Computed values

Task: estimate the r2SCAN+rVV10 result for HfTe3 (hafnium tritelluride) [Cmcm].
Answer: field gradient Vzz (Hf) 5.26 ×10²¹ V/m², field gradient's asymmetry (Hf) 0.28, quadrupole coupling size (Hf) 429 MHz and highest NQR line (Hf) 91.1 MHz

Task: estimate the HSE result for Tl3Ho3US8 [R-3m] (remark: 4f levels left out).
Answer: calculated band gap 2.2 eV

Q: What does r2SCAN+rVV10 give for Pb(SCN)2 (lead sulfocyanate) [C2/c]?
A: The quadrupole coupling size (N) is 1.90 MHz, the highest NQR line (N) is 1.55 MHz, the field gradient Vzz (S) is 19.8 ×10²¹ V/m², the field gradient's asymmetry (S) is 0.27, the quadrupole coupling size (S) is 33.3 MHz and the highest NQR line (S) is 16.8 MHz.

Q: What does r2SCAN+U give for Cs2CoO3 [Cmce]?
A: The rms displacement at 298 K (Cs, a) is 0.126 Å, the rms displacement at 298 K (Cs, b) is 0.148 Å, the rms displacement at 298 K (Cs, c) is 0.150 Å, the rms displacement at 298 K (Co, a) is 0.086 Å, the rms displacement at 298 K (Co, b) is 0.114 Å and the rms displacement at 298 K (Co, c) is 0.100 Å.